Calculated properties

## D024 HfPt₃
DFT-PBE results
density: 19.28 g/cm³
formation energy ΔEcp relative to the most competing phases: -140 meV atom⁻¹
cohesive energy (E_coh): 6.83 eV atom⁻¹
DOS at EF: 0.09 per eV per atom

## Na3Ca2Ac3S8 (R-3m)
DFT-r2SCAN results
density: 4.28 g/cm³
formation energy ΔEcp relative to the most competing phases: 35 meV atom⁻¹
cohesive energy (E_coh): 4.76 eV atom⁻¹

## K₂AuAs (Cmcm, #63)
DFT-r2SCAN results
density: 4.92 g/cm³
formation energy ΔEcp relative to the most competing phases: -56 meV atom⁻¹
cohesive energy (E_coh): 2.62 eV atom⁻¹

## Cs2FeO(AsO4) (C2/m)
r2SCAN+U results
density: 4.04 g/cm³
formation energy ΔEcp relative to the most competing phases: 58 meV atom⁻¹

## MnAlC₂ (P6₃/mmc, #194), NM calculation
DFT-r2SCAN results
density: 5.24 g/cm³
cohesive energy (E_coh): 5.19 eV atom⁻¹
DOS at EF: 0.25 per eV per atom

## LiAsTe₂ (R-3m, #166)
r2SCAN+rVV10 results
density: 5.54 g/cm³
formation energy ΔEcp relative to the most competing phases: 56 meV atom⁻¹
cohesive energy (E_coh): 2.81 eV atom⁻¹

## KPb₂BiTe (R3m, #160)
r2SCAN+rVV10 results
density: 7.13 g/cm³
formation energy ΔEcp relative to the most competing phases: 34 meV atom⁻¹
cohesive energy (E_coh): 2.86 eV atom⁻¹

## LaPtP (I4₁md, #109)
DFT-r2SCAN results
density: 9.52 g/cm³
cohesive energy (E_coh): 5.88 eV atom⁻¹
DOS at EF: 0.41 per eV per atom

## RbKO (R-3m)
rev-vdW-DF2 results
density: 2.97 g/cm³
formation energy ΔEcp relative to the most competing phases: 25 meV atom⁻¹

## NaTi₂O₃ (P-3m1, #164)
DFT-r2SCAN results
density: 4.45 g/cm³
formation energy ΔEcp relative to the most competing phases: 66 meV atom⁻¹
cohesive energy (E_coh): 5.83 eV atom⁻¹
DOS at EF: 0.12 per eV per atom

## Cs₃NbPb₂Sn₃ (Cmcm, #63)
DFT-PBE results
density: 5.32 g/cm³
formation energy ΔEcp relative to the most competing phases: 87 meV atom⁻¹
cohesive energy (E_coh): 2.89 eV atom⁻¹
DOS at EF: 0.51 per eV per atom

## CoFeF₆ (P2₁/c, #14)
PBE+U results
density: 3.45 g/cm³

## Cs2KTlF6 (Fm-3m)
DFT-r2SCAN results
density: 4.99 g/cm³
formation energy ΔEcp relative to the most competing phases: -33 meV atom⁻¹
cohesive energy (E_coh): 3.64 eV atom⁻¹

## ZrMnPt₂ (Fm-3m, #225)
DFT-r2SCAN results
density: 13.06 g/cm³
formation energy ΔEcp relative to the most competing phases: 94 meV atom⁻¹
cohesive energy (E_coh): 5.96 eV atom⁻¹
DOS at EF: 0.57 per eV per atom

## Tb₂O₃ (R-3c, #167)
DFT-r2SCAN results
density: 8.22 g/cm³
formation energy ΔEcp relative to the most competing phases: 49 meV atom⁻¹
observed: Tb2O3 (Ia-3): density 7.87 g/cm³

## InGeF₆ (R-3, #148)
r2SCAN+rVV10 results
density: 4.59 g/cm³
cohesive energy (E_coh): 4.08 eV atom⁻¹